Q: What does r2SCAN give for trigonal Fe2Si [#164]?
A: The Fe-3d N(EF) per eV per Fe atom is 0.35 and the Si-3p N(EF) per eV per Si atom is 0.053.

Task: estimate the r2SCAN result for orthorhombic Ru2Lu3Ge3 [#63].
Answer: Lu-5d N(EF) per eV per Lu atom 0.33, Lu-4f N(EF) per eV per Lu atom 0.002, Ru-4d N(EF) per eV per Ru atom 0.45, Ge-4s N(EF) per eV per Ge atom 0.016 and Ge-4p N(EF) per eV per Ge atom 0.16

Task: estimate the r2SCAN result for monoclinic RhNi6Fe2 [#12].
Answer: Fe-3d N(EF) per eV per Fe atom 0.44, Ni-3d N(EF) per eV per Ni atom 0.67 and Rh-4d N(EF) per eV per Rh atom 0.57

Q: What does r2SCAN give for monoclinic AgY6S5 [#12]?
A: The Ag-4d N(EF) per eV per Ag atom is 0.029, the Y-4d N(EF) per eV per Y atom is 0.60 and the S-3p N(EF) per eV per S atom is 0.071.

Task: estimate the r2SCAN result for IrCuGa2 [Cmme].
Answer: Ir-5d N(EF) per eV per Ir atom 0.19, Cu-3d N(EF) per eV per Cu atom 0.014, Ga-4s N(EF) per eV per Ga atom 0.023 and Ga-4p N(EF) per eV per Ga atom 0.053

Task: estimate the r2SCAN result for triclinic Nb2TaTi4 [#2].
Answer: Ti-3d N(EF) per eV per Ti atom 1.42, Ta-5d N(EF) per eV per Ta atom 0.86 and Nb-4d N(EF) per eV per Nb atom 0.97

Q: What does r2SCAN give for rhombohedral ZnRh4Hf2Mg [#166]?
A: The Hf-5d N(EF) per eV per Hf atom is 0.28, the Rh-4d N(EF) per eV per Rh atom is 0.11 and the Zn-3d N(EF) per eV per Zn atom is 0.004.

Task: estimate the r2SCAN result for tetragonal Mg2BaGe2 [#129].
Answer: Ba-5d N(EF) per eV per Ba atom 0.15, Ge-4s N(EF) per eV per Ge atom 0.027 and Ge-4p N(EF) per eV per Ge atom 0.49

Task: estimate the r2SCAN result for cubic Mg23Ce6C [#225].
Answer: Ce-5d N(EF) per eV per Ce atom 1.19, Ce-4f N(EF) per eV per Ce atom 0.43 and C-2p N(EF) per eV per C atom 0.085

Task: estimate the r²SCAN+rVV10 result for La2YSe3 [P-3m1].
Answer: La-5d N(EF) per eV per La atom 0.88, La-4f N(EF) per eV per La atom 0.23, Y-4d N(EF) per eV per Y atom 0.76 and Se-4p N(EF) per eV per Se atom 0.071

Q: What does r2SCAN give for tetragonal Sn3Zn4Sr [#123]?
A: The Sr-4d N(EF) per eV per Sr atom is 0.22, the Zn-3d N(EF) per eV per Zn atom is 0.011, the Sn-5s N(EF) per eV per Sn atom is 0.034 and the Sn-5p N(EF) per eV per Sn atom is 0.46.

Q: What does r2SCAN give for Y2Mg3Cu2 [C2/m]?
A: The Y-4d N(EF) per eV per Y atom is 1.20 and the Cu-3d N(EF) per eV per Cu atom is 0.079.

Q: What does r2SCAN give for tetragonal PdIr2Y3 [#123]?
A: The Y-4d N(EF) per eV per Y atom is 0.30, the Ir-5d N(EF) per eV per Ir atom is 0.36 and the Pd-4d N(EF) per eV per Pd atom is 0.12.

Task: estimate the r2SCAN result for Nb2VAuN [P4/mmm].
Answer: Nb-4d N(EF) per eV per Nb atom 1.28, V-3d N(EF) per eV per V atom 0.93, Au-5d N(EF) per eV per Au atom 0.21 and N-2p N(EF) per eV per N atom 0.17

Task: estimate the r2SCAN result for hexagonal Al3Ir [#194].
Answer: Ir-5d N(EF) per eV per Ir atom 0.20 and Al-3p N(EF) per eV per Al atom 0.15

Task: estimate the r2SCAN result for monoclinic InPt2Mg8 [#12].
Answer: Pt-5d N(EF) per eV per Pt atom 0.091, In-5s N(EF) per eV per In atom 0.060 and In-5p N(EF) per eV per In atom 0.60